Simulation summary

Formula, Space group, Method, Logarithmic volume derivative of the magnetic moment, Bulk modulus B [GPa]
orthorhombic CaFe6Al6, #71, r²SCAN, 1.23, 114
tetragonal Mg14FeVO16, #123, r2SCAN+U, 0.06, 169
trigonal Sr3Fe2ZrO9, #164, r2SCAN+U, 0.31, 160
monoclinic ZrTaO4, #14, r²SCAN, 8.58, 233
Ti3Cu2In2, Cmmm, r²SCAN, 1.16, 112
tetragonal Sc5Co4Ag, #123, r²SCAN, 1.78, 94.7
orthorhombic Fe4RhPt, #65, r²SCAN, 0.39, 201
Zr2CoNiIr2Al2, P-4m2, r²SCAN, 1.00, 189
trigonal Sr3ScTi2O9, #164, r²SCAN, 0.57, 163
Fe2PtO, C2, r²SCAN, 0.12, 134
monoclinic V5Se2S2, #12, r²SCAN, 1.16, 56.0
Ti6CoAl2, P-62m, r²SCAN, 4.39, 123
orthorhombic CaRuO4, #60, r²SCAN, -0.41, 78.8
tetragonal MgCo3In2, #123, r²SCAN, 1.68, 81.9
Mn2FeTi3(PO4)6, R3, r2SCAN+U, 0.02, 127
FeAuAl2, P4/mmm, r²SCAN, 2.25, 141